First-principles data

Within r2SCAN+rVV10, hexagonal TaRhSn (P6₃/mmc, No. 194) is found to have a cell volume of 102.1 Å³, a number of atoms in the cell of 6 and a volume per atom of 17.02 Å³.
Within DFT-LDA, Li (Fm-3m) is found to have a cell volume (4 atoms) of 76.46 Å³ and a volume per atom of 19.11 Å³.
Within DFT (PBEsol), triclinic Ni₁₀SeS₇ (P1, No. 1) is found to have a cell volume of 239.4 Å³ and a number of atoms in the cell of 18.
monoclinic RbTlSiS₃ (C2/m, No. 12) was studied in r2SCAN+rVV10, where its cell volume (Z = 4) equals 664.6 Å³.
Within r2SCAN+U+rVV10, triclinic KNiBr₄ (P-1, No. 2) is found to have a cell volume of 334.1 Å³ and a number of formula units Z of 2.
Within SevenNet-0 (machine-learned potential), Gd2CN2O2 (P-3m1) is found to have a cell volume of 103.5 Å³, a number of atoms in the cell of 7 and a volume per atom of 14.79 Å³.
Within r2SCAN+rVV10, monoclinic InGaSe₃ (Cc, No. 9) is found to have a cell volume (20 atoms) of 539.2 Å³ and a volume per atom of 26.96 Å³.
Within RPBE, zircon-type LuVO4 (I41/amd) is found to have a cell volume (Z = 4) of 324.5 Å³.